First-principles data

At the hybrid DFT (HSE06) level, Ga on Zn's site next to interstitial H in wurtzite ZnO (space group P63mc) shows a defect magnetic moment μ in the q = +2 state of 0 Bohr magnetons. At the DFT (r2SCAN) level, PrOs2Si2 (space group #139) shows a distance between the nearest osmium and silicon atoms of 2.39 Å and a distance between the nearest praseodymium and osmium atoms of 3.26 Å. According to r²SCAN+rVV10, a Ru-for-Bi substitution (site 2 of 2) in SrBi2O4 (space group #12) (site fraction 1/8) has a computed largest gap near E_F of 0.907 eV and a computed ε(lowest unoccupied) − ε(highest occupied) of 0.907 eV. At the DFT (r2SCAN) level, Sc3Mg3PdAu2 (space group #189) shows a mean Sc Bader volume of 12.7 Å^3, a mean Mg Bader volume of 6.9 Å^3, a mean Pd Bader volume of 41.1 Å^3 and a mean Au Bader volume of 39.0 Å^3.